{"formula": "Pb2Zr3C2", "sg": "R-3m, rhombohedral", "xc": "DFT-r2SCAN", "cell volume V (hexagonal axes, 21 atoms) [Å³]": 399.0}